Computed values

At the HSE06 level, SnTaO3F (Cc) shows a computed lowest direct bandgap of 3.16 eV.

According to r²SCAN, LaBeON (I212121) has a computed lowest direct bandgap of 2.14 eV.

At the HSE06 level, orthorhombic GaO3Pr (remark: 4f levels left out) shows a computed lowest direct bandgap of 5.55 eV and a computed Eg^SOC of 5.49 eV.

Measurements on BrK (Fm-3m) find a band gap of 7.5 eV. According to optB86b-vdW, NaCl-type BrK has a computed lowest direct bandgap of 4.40 eV.